Computed values

Compound & Symmetry & experiment & Functional & Heat capacity at constant pressure at 300 K by r2SCAN [J/(mol K)] \\
\hline
zinc-blende GeSi & F-43m & - & r2SCAN, quasi-harmonic to first order, at constant pressure, with the electrons' part, if any & 43.0 \\
Cs2Li2TiO4 & P-1 & - & r2SCAN, quasi-harmonic to first order, at constant pressure, with the electrons' part, if any & 183.6 \\
titanium silicocarbide (Ti3SiC2) & P63/mmc & heat capacity = 110 J/(mol K) (ceramic, 298 K) & r2SCAN, quasi-harmonic to first order, at constant pressure, with the electrons' part, if any & 113.4 \\
LaPt3Se4 & Pm-3n & - & r2SCAN, quasi-harmonic to first order, at constant pressure, with the electrons' part, if any & 194.4 \\
CrB-type tantalum monoboride (TaB) & - & heat capacity = 47.34 J/(mol K) (CrB type) & r2SCAN, quasi-harmonic to first order, at constant pressure, with the electrons' part, if any & 37.8 \\
calcium zirconium borate (CaZr(BO3)2) & R-3 & - & r2SCAN, quasi-harmonic to first order, at constant pressure, with the electrons' part, if any & 162 \\
Ni19Ge12 & C2 & - & r2SCAN, quasi-harmonic to first order, at constant pressure, with the electrons' part, if any & 750 \\
aluminum arsenide (AlAs) & - & heat capacity = 45.8 J/(mol K) (298.15 K) & r2SCAN, quasi-harmonic to first order, at constant pressure, with the electrons' part, if any & 44.0 \\
Ru9Pd7As48 & R-3 & - & r2SCAN, quasi-harmonic to first order, at constant pressure, with the electrons' part, if any & 1504 \\
bunsenite (nickel monoxide) (NiO) & - & heat capacity = 44.28 J/(mol K) (298 K) & r2SCAN, quasi-harmonic to first order, at constant pressure, with the electrons' part, if any & 41.6 \\
ZnIn2GeN4 & I-42m & - & r2SCAN, quasi-harmonic to first order, at constant pressure, with the electrons' part, if any & 150.4 \\
gadolinium orthogallate (GdGaO3) & Pnma & - & r2SCAN, quasi-harmonic to first order, at constant pressure, with the electrons' part, if any & 100.5 \\
LaRhP & I41md & - & r2SCAN, quasi-harmonic to first order, at constant pressure, with the electrons' part, if any & 72.6 \\
strontium lutetium oxide (SrLu2O4) & Pnma & - & r2SCAN, quasi-harmonic to first order, at constant pressure, with the electrons' part, if any & 148.4 \\
TiNbC2 & I41/amd & - & r2SCAN, quasi-harmonic to first order, at constant pressure, with the electrons' part, if any & 73.6 \\
tricalcium silicate (Ca3SiO5) & P63mc & Ca3SiO5 (phase not stated): heat capacity = 171.9 J/(mol K) (single crystal, 298 K) & r2SCAN, quasi-harmonic to first order, at constant pressure, with the electrons' part, if any & 170.1 \\